{"compound": "scheelite-type YAsO4", "space_group": "I41/a", "method": "r²SCAN", "cell volume [Å³]": 279.8, "number of atoms in the cell": 24}
{"compound": "MnBr2", "space_group": "P-3", "method": "r²SCAN+U+rVV10", "conventional cell volume (21 atoms) [Å³]": 556.3}
{"compound": "ZrNF", "space_group": "Pmmn", "method": "r²SCAN+D4", "unit cell volume [Å³]": 76.32, "number of atoms in the cell": 6}
{"compound": "InN", "method": "PBE", "conventional cell volume (Z = 2) [Å³]": 64.37}
{"compound": "Zn3Hf3C", "space_group": "Fd-3m", "method": "r²SCAN", "cell volume V (Z = 16) [Å³]": 1744, "volume per atom [Å³]": 15.57}
{"compound": "TiGe2", "space_group": "Pnma", "method": "PET-OMAD-S (machine-learned potential)", "cell volume V [Å³]": 191.8, "number of formula units Z": 4}
{"compound": "InFe2Y2", "space_group": "P2/m", "method": "r²SCAN+rVV10", "unit-cell volume [Å³]": 102.3, "number of atoms in the cell": 5}
{"compound": "GaNi2GeO6", "space_group": "R3", "method": "r²SCAN+U", "volume of the conventional unit cell (hexagonal axes) [Å³]": 284.4, "number of formula units Z": 3}
{"compound": "TaNbNi2B2", "space_group": "Pmn21", "method": "PBE", "conventional cell volume (12 atoms) [Å³]": 132.8}
{"compound": "Ba3RaN", "space_group": "Cmcm", "method": "r²SCAN", "cell volume V [Å³]": 1087, "number of atoms in the cell": 20}
{"compound": "AuPdCa2", "space_group": "Fm-3m", "method": "HSE06", "cell volume (Z = 4) [Å³]": 374.7}
{"compound": "TiPbI6", "space_group": "P-3m1", "method": "r²SCAN+rVV10", "unit cell volume (Z = 4) [Å³]": 1422}
{"compound": "CoNiCu2", "space_group": "P3m1", "method": "PBEsol", "volume of the unit cell (4 atoms) [Å³]": 43.39}
{"compound": "Nb2SrPb3O9", "space_group": "P-3m1", "method": "MACE-MPA-0 (machine-learned potential)", "volume of the unit cell [Å³]": 246.4, "number of atoms in the cell": 15}
{"compound": "Sn2Mn", "space_group": "I4/mcm", "method": "r²SCAN", "cell volume [Å³]": 252.8, "number of formula units Z": 4}
{"compound": "BiGa2AlP4", "space_group": "Pm", "method": "PET-OMat-S (machine-learned potential)", "conventional cell volume (8 atoms) [Å³]": 185.5, "volume per atom [Å³]": 23.18}